DFT results

Within PBEsol, intermetallic Nb₂WMo (Cmm2) is found to have a unit cell volume of 131.2 Å³ and a number of formula units Z of 2.
Within PBE+U, Be₂MnV₂O₆ (beryllium manganese vanadium oxide) (Pnnm) is found to have a volume of the unit cell (22 atoms) of 219.1 Å³ and a volume per atom of 9.960 Å³.
Within LAK, alpha-P₄S₃ (Pnma) is found to have a conventional cell volume (Z = 8) of 1485 Å³.
Y₂ZnSb₄ (yttrium zinc antimonide) (P-4m2) was studied in optB88-vdW, where its unit cell volume (7 atoms) equals 190.1 Å³.
Within optB86b-vdW, intermetallic BaMgPdCd (R3m) is found to have a unit cell volume (hexagonal axes) of 331.2 Å³ and a number of formula units Z of 3.
intermetallic Mg₆NiAg₅ (Immm) was studied in r2SCAN, where its cell volume (Z = 2) equals 415.7 Å³.
Within r2SCAN, Ti₂NSb (P6₃/mmc) is found to have a volume of the unit cell (8 atoms) of 116.0 Å³ and a volume per atom of 14.51 Å³.
Sm3Sc2Pt3 (P63/mcm) was studied in r2SCAN, where its cell volume V (16 atoms) equals 365.0 Å³.
Within LDA, ZrTiN₂ (zirconium titanium nitride) (P-3m1) is found to have a unit cell volume of 82.66 Å³, a number of formula units Z of 2 and a volume per atom of 10.33 Å³.
Within PET-OMAD-S (machine-learned potential), fluorite-type SrF₂ is found to have a cell volume V (Z = 4) of 190.8 Å³.
CsTlIn₂Br₄ (cesium thallium indium bromide) (P2/m) was studied in PET-OMat-S (machine-learned potential), where its cell volume equals 328.7 Å³ and its number of atoms in the cell equals 8.
Ba₂₄UMo₇O₄₈ (barium uranium molybdenum oxide) (P-1) was studied in r2SCANh, where its cell volume (Z = 1) equals 1357 Å³.
ordered In₀.₆Al₀.₄P (R3m) was studied in GFN1-xTB (tight binding), where its volume of the conventional unit cell (hexagonal axes) equals 728.5 Å³ and its number of atoms in the cell equals 30.
Within r2SCAN, MgBeTe₂ (magnesium beryllium telluride) (I-42d) is found to have a cell volume V (Z = 4) of 444.2 Å³ and a volume per atom of 27.76 Å³.
Within PBEsol, Hf₃TaPt₄Si₄ (hafnium tantalum platinum silicide) (Pm) is found to have a cell volume of 186.5 Å³ and a number of atoms in the cell of 12.
NaCl-type SnS was studied in rSCAN, where its cell volume V equals 195.9 Å³ and its number of formula units Z equals 4.
SnGeO₄ (Cmmm) was studied in PBEsol, where its volume of the unit cell equals 129.5 Å³, its number of formula units Z equals 2 and its volume per atom equals 10.79 Å³.
Within HSE06, LiLu₂NbO₆ (lithium lutetium niobium oxide) (R3) is found to have a unit cell volume (hexagonal axes) of 379.5 Å³ and a number of formula units Z of 3.
Within r2SCAN, SiO2 (C2/m) is found to have a cell volume V of 1426 Å³ and a number of formula units Z of 38.
Within EAM (force field), Fe (Fm-3m) is found to have a unit-cell volume (4 atoms) of 47.77 Å³.
PdPbF₆ (palladium lead fluoride) (R-3m) was studied in PBEsol, where its cell volume (hexagonal axes) equals 320.2 Å³ and its number of atoms in the cell equals 24.
Zn₂AsF (R3m) was studied in PBEsol, where its cell volume (hexagonal axes, 12 atoms) equals 194.4 Å³.
Within r2SCAN+rVV10, NaCdPO₄ (Fdd2) is found to have a unit cell volume of 679.8 Å³ and a number of atoms in the cell of 56.
Within OFR2, Ni3S4 (Fd-3m) is found to have a unit cell volume (56 atoms) of 821.5 Å³ and a volume per atom of 14.67 Å³.
Within vdW-DF, NaLi₂Ag₂F₅ (sodium lithium silver fluoride) (Imm2) is found to have a cell volume V of 271.2 Å³ and a number of formula units Z of 2.
Within PBEsol, W₃VC₄ (tungsten vanadium carbide) (Pmm2) is found to have a conventional cell volume of 79.98 Å³, a number of formula units Z of 1 and a volume per atom of 9.997 Å³.
ordered Hf₀.₅Zr₀.₅Ag (Cmm2) was studied in MS-PBEl, where its unit cell volume equals 156.3 Å³ and its number of atoms in the cell equals 8.
Within r2SCAN+rVV10, rock-salt LaTe is found to have a unit cell volume of 269.8 Å³, a number of atoms in the cell of 8 and a volume per atom of 33.73 Å³.
Within r2SCAN+U+rVV10, Ti3OCl7 (Cm) is found to have a conventional cell volume of 479.8 Å³, a number of atoms in the cell of 22 and a volume per atom of 21.81 Å³.
Li₄Mg₂Mn₂Sc₃AlO₁₂ (P2) was studied in r2SCAN+U, where its unit cell volume equals 232.8 Å³ and its number of formula units Z equals 1.
Within PBEsol, ordered SrPtSi₀.₅Ge₂.₅ (Amm2) is found to have a unit cell volume of 397.6 Å³ and a number of atoms in the cell of 20.
VSiO₃ (R-3) was studied in r2SCAN+U, where its volume of the unit cell (hexagonal axes, 30 atoms) equals 274.5 Å³.